When a small electron polaron in RhSF [P3m1, No. 156] is calculated with r²SCAN+rVV10 (remark: no self-trapped carrier was found), the self-trapping energy E$_{ST}$ is 0.00 eV.
When a small electron polaron in MgPdPt$_2$O$_6$ [Cmmm, No. 65] is calculated with r²SCAN (remark: no self-trapped carrier was found), the self-trapping energy E$_{ST}$ is 0.00 eV.
We ran r²SCAN+rVV10 on a self-localized hole in TeO$_2$ [C2/c, No. 15] (remark: no self-trapped carrier was found) and found that its self-trapping energy E$_{ST}$ is 0.00 eV.
When a small electron polaron in AgCuGa$_2$O$_4$ [P$\bar{6}$m2, No. 187] is calculated with r²SCAN (remark: no self-trapped carrier was found), the self-trapping energy E$_{ST}$ is 0.00 eV.
When a self-trapped electron in Li2W2O7 [P-1] is calculated with r²SCAN, the self-trapping energy E$_{ST}$ is 0.77 eV, the energy level below the conduction band minimum is 1.84 eV, the strain energy of the distorted lattice is 1.07 eV and the migration barrier is 0.29 eV.
We ran r²SCAN+rVV10 on a self-trapped hole in Mg2TeSe [P3m1] (remark: no self-trapped carrier was found) and found that its self-trapping energy E$_{ST}$ is 0.00 eV.
When a small electron polaron in LaMg$_2$NbN$_4$ [Pmn2$_1$, No. 31] is calculated with r²SCAN (remark: no self-trapped carrier was found), the self-trapping energy E$_{ST}$ is 0.00 eV.